Computed values

[DFT (r2SCAN)] Sr2Pd6BiP [Pmmn]: energy above hull = 37 meV/atom, cohesive energy = 4.06 eV/atom, states at Fermi level = 0.27 per eV per atom, unenhanced Sommerfeld coefficient = 6.3 mJ/(mol K²), density = 8.19 g/cm³, formation energy with spin-orbit coupling = -0.664 eV/atom
[DFT (r2SCAN)] YCu4 [I4/mmm]: energy above hull = 91 meV/atom, cohesive energy = 4.05 eV/atom, states at Fermi level = 0.40 per eV per atom, unenhanced Sommerfeld coefficient = 4.75 mJ/(mol K²), density = 7.49 g/cm³
[DFT (r2SCAN)] L21 YPd2Sn: vibrational entropy (50 K) = 37.6 J/(mol K), vibrational entropy (100 K) = 85.6 J/(mol K), vibrational entropy (200 K) = 147.6 J/(mol K), vibrational entropy (298 K) = 186.0 J/(mol K), vibrational entropy (600 K) = 254.8 J/(mol K), vibrational entropy (1000 K) = 305.6 J/(mol K)
[DFT (r2SCAN)] HfIr2Al3 [Pmc21]: energy above hull = 109 meV/atom, cohesive energy = 6.10 eV/atom, states at Fermi level = 0.32 per eV per atom, unenhanced Sommerfeld coefficient = 4.56 mJ/(mol K²), density = 11.37 g/cm³, formation energy with spin-orbit coupling = -0.863 eV/atom
[r2SCAN+rVV10] SrMg2As2 [P-3m1]: vibrational entropy (50 K) = 13.5 J/(mol K), vibrational entropy (100 K) = 50.5 J/(mol K), vibrational entropy (200 K) = 115.0 J/(mol K), vibrational entropy (298 K) = 160.0 J/(mol K), vibrational entropy (600 K) = 244.0 J/(mol K), vibrational entropy (1000 K) = 307.0 J/(mol K)
[PBEsol+DMFT] TaMoSiC3 [P3m1]: electronic heat capacity coefficient γ = 7.548 mJ/(mol K²)
[PBEsol+DMFT] HfNbO4 [I41md]: electronic heat capacity coefficient γ = 25.188 mJ/(mol K²)
[PBEsol+DMFT] Ta2VFeCo2 [C2/m]: electronic heat capacity coefficient γ = 19.512 mJ/(mol K²)